Computed values

Ta2Ti3WMo10 [Pmmm] by rev-vdW-DF2 (remark: doubtful: it includes the strain energy of another functional's geometry) => formation energy referenced to the P42/mmc phases of TaW2Mo5 and TaTi2Mo5 -25.00 meV per atom